DFT results

- Cu1 Mo1 Ni2 in Pmma: r2SCAN unit-cell volume 285.6 Å³, number of atoms in the cell 24
- Al2 Fe1 Zr4 in Cmmm: r2SCAN unit-cell volume (14 atoms) 269.1 Å³
- D022 niobium trialuminide: PET-OMAD-S (machine-learned potential) unit-cell volume (Z = 2) 125.3 Å³
- As2 Au3 Rb3 in R-3m: PBE unit-cell volume (hexagonal axes, 24 atoms) 765.8 Å³
- Cl2 Sr2 Te1 in R-3m: vdW-DF-cx unit-cell volume (hexagonal axes, Z = 3) 483.6 Å³
- Ag4 Ba2 In3 Zn1 in P-4m2: r2SCAN unit-cell volume (10 atoms) 262.6 Å³
- C7 Hf1 Nb3 Ta10 in P3: r2SCAN unit-cell volume (Z = 1) 294.4 Å³
- TaTi2CoSi4 in Pmmm: MS2 unit-cell volume 111.0 Å³, number of atoms in the cell 8, volume per atom 13.87 Å³
- Ge1 Ni3 Pd1 Si3 in Pm: PBEsol unit-cell volume (8 atoms) 102.9 Å³
- Pt3 Rh1 Te8 in C2/m: r2SCAN+rVV10 unit-cell volume 595.0 Å³, number of atoms in the cell 24
- ordered In<sub>0.25</sub>Ga<sub>0.75</sub>As in P-4m2: GFN1-xTB (tight binding) unit-cell volume (8 atoms) 194.7 Å³
- Mn6Cu3Ga in C2: r2SCAN unit-cell volume 551.2 Å³, number of atoms in the cell 40
- Pd7 Rh1 in Fm-3m: r2SCAN unit-cell volume 476.5 Å³, number of formula units Z 4, volume per atom 14.89 Å³
- Mg2Cd2S2SeTe in Amm2: LDA unit-cell volume (16 atoms) 419.8 Å³
- Al1 Cr3 Fe5 N1 Ni3 O15 in Cm: r2SCAN unit-cell volume 563.4 Å³, number of formula units Z 2
- Ge1 O4 V1 in Cmmm: r2SCAN unit-cell volume (Z = 2) 115.0 Å³